Calculated properties

- SrO (space group P6₃/mmc), -1% isotropic strain within the (11-20) plane: TASK reflectance R at λ = 589 nm 8.069 %, 589 nm refractive index 1.794, 589 nm extinction coefficient 0.000, 193 nm refractive index 2.148, 193 nm extinction coefficient 0.181; vs observed: unstrained SrO (Fm-3m): refractive index = 1.871 (at 589 nm)
- W₃Pb (space group Pm-3n), +1.5% isotropic strain within the (111) plane: mBEEF reflectance R at λ = 589 nm 55.94 %, 589 nm refractive index 4.628, 589 nm extinction coefficient 3.215, 193 nm refractive index 1.825, 193 nm extinction coefficient 2.446
- Cr₄Mo₃ (space group C2/m): AM05 reflectance R at λ = 589 nm 66.96 %, 589 nm refractive index 3.966, 589 nm extinction coefficient 4.833, 193 nm refractive index 0.786, 193 nm extinction coefficient 2.859
- HfAg₅ (space group P4/mmm): TPSS reflectance R at λ = 589 nm 76.33 %, 589 nm refractive index 1.182, 193 nm refractive index 1.029, 193 nm extinction coefficient 1.487
- Ta₂B (space group I4/mcm), +4.5% biaxial (001) strain at constant perpendicular cell length: r²SCAN reflectance R at λ = 589 nm 50.41 %, 589 nm refractive index 4.037, 589 nm extinction coefficient 2.682, 193 nm refractive index 2.494, 193 nm extinction coefficient 2.192
- K₂PdO₂ (space group Cmc2₁): HSE06 (remark: doubtful) reflectance R at λ = 589 nm 11.06 %, 589 nm extinction coefficient 0.000
- MgPdAu₆ (space group I4/mmm), -2.4% isotropic strain within the (001) plane: r²SCAN reflectance R at λ = 589 nm 64.21 %, 589 nm extinction coefficient 3.355, 193 nm extinction coefficient 1.515
- Hf₃Ta₂WN₆ (space group P3m1): PBEsol (remark: doubtful: two programs disagree under PBEsol) reflectance R at λ = 589 nm 41.78 %, 589 nm extinction coefficient 2.151, 193 nm extinction coefficient 1.730
- MgTe (space group P4₂/mnm), +0.5% uniaxial strain parallel to [100]: HSE06+BSE reflectance R at λ = 589 nm 21.51 %, 589 nm refractive index 2.730
- LaIrSbO6 (space group P312): r²SCAN reflectance R at λ = 589 nm 15.52 %, 589 nm refractive index 2.293, 589 nm extinction coefficient 0.112, 193 nm refractive index 2.398, 193 nm extinction coefficient 1.176
- Pd₄Au₅ (space group C2/m): LDA reflectance R at λ = 589 nm 63.94 %, 193 nm refractive index 1.537, 193 nm extinction coefficient 1.480
- Au5Sn (space group R32), +3% shear strain between [0001] and [1-100]: MS-PBEl reflectance R at λ = 589 nm 69.06 %, 589 nm refractive index 1.796, 589 nm extinction coefficient 3.925, 193 nm refractive index 1.615, 193 nm extinction coefficient 1.733
- Mg₄RhPd₂Ag (space group R-3m): PBEsol reflectance R at λ = 589 nm 64.94 %, 589 nm refractive index 1.641, 589 nm extinction coefficient 3.427, 193 nm extinction coefficient 1.243
- NiPdSi (space group P4/nmm): r²SCAN reflectance R at λ = 589 nm 54.81 %, 589 nm refractive index 2.819, 589 nm extinction coefficient 3.220, 193 nm refractive index 1.665, 193 nm extinction coefficient 1.996